Simulation summary

r²SCAN+rVV10 run on orthorhombic zirconium cobalt hydride (ZrCoH3) (No. 63) finished: volume of the conventional unit cell = 158.4 Å³, number of formula units Z = 4
r²SCAN+rVV10 run on rhombohedral Sn2PdS2 (No. 148) finished: volume of the conventional unit cell (hexagonal axes, 45 atoms) = 1074 Å³
rVV10 run on alpha-tin selenide finished: volume of the conventional unit cell = 230.7 Å³, number of atoms in the cell = 8, volume per atom = 28.84 Å³
DFT-r2SCAN run on Hf5Ti3C8 (C2/m) finished: volume of the conventional unit cell = 393.8 Å³, number of atoms in the cell = 32
PET-OMat-S (machine-learned potential) run on SrPtSb2 (Cmcm) finished: volume of the conventional unit cell = 443.0 Å³, number of atoms in the cell = 16
DFT-r2SCAN run on cubic Laves phase dysprosium dialuminide finished: volume of the conventional unit cell (Z = 8) = 486.5 Å³
rigid-ion Morse (force field) run on orthorhombic ordered Mg0.2Zn0.8O (No. 71) finished: volume of the conventional unit cell = 182.9 Å³, number of atoms in the cell = 20
r²SCAN+rVV10 run on TlHf4Te5 (P-6m2) finished: volume of the conventional unit cell (10 atoms) = 254.0 Å³